First-principles data

r2SCAN meta-GGA predicts that tetragonal AgAl2Y5 in I4/mcm has an Al–Al nearest-neighbor distance of 2.63 Å, a closest Y–Al contact distance of 3.05 Å and a closest Y–Ag contact distance of 3.23 Å.

optB88-vdW predicts that orthorhombic GeS in Pnma has a sliding energy barrier of 6.84 meV/Å^2 and a sliding barrier ΔE_slide (larger value if there are two inequivalent gaps) of 6.84 meV/Å^2.

r2SCAN meta-GGA gives CuBSe2 in C2/m a heat of formation of -0.13 eV/atom.

DFT-LDA predicts that periclase (MgO) has a heat of formation of -3.05 eV/atom. In experiments on MgO (Fm-3m), the formation enthalpy is -601.6 kJ/mol (298 K, microcrystal).

r2SCAN with spin–orbit coupling predicts that orthorhombic BaIn in Cmcm (remark: The undoped crystal's own electrons and holes change the coefficient by 10 μV/K or more up to 10²¹ per cm³ at 300 K, up to 10²¹ at 600 K and up to 10²¹ at 900 K, and the second set's often at heavier doping and lower temperature too. Those values, of which some even have their sign reversed, hang on the overlap, and on giving electrons and holes the same relaxation time. r2SCAN can close a real gap. HSE06 gives these bands no gap) has a Seebeck coefficient at zero doping and T = 300 K of 6 μV K⁻¹, a Seebeck coefficient at zero doping and T = 600 K of -2 μV K⁻¹ and a Seebeck coefficient at zero doping and T = 900 K of -12 μV K⁻¹.

DFT (PBEsol) gives hexagonal GeNi7 in P-6m2 (+3.6% biaxial strain in the (0001) plane) a density of states within about 0.2 eV of the Fermi energy of 1.589 states/eV per atom, a spin polarisation near the Fermi level of -64.84 %, a largest on-site spin moment of 0.630 Bohr magnetons, a strain energy of 29.63 meV/atom and a mean in-plane stress (negative in compression) of 11.34 GPa.

DFT-LDA predicts that monoclinic Au3Co2NiO6 in C2/m (remark: not the ground state) has a magnetic moment of 0.07 μB/atom.

r2SCAN meta-GGA predicts that vacancy-mediated S diffusion on the O sublattice in β-Ga2O3 (charge state 0) (remark: this method missed its lab check) has a migration energy Em parallel to [0 1 0] of 3.37 eV.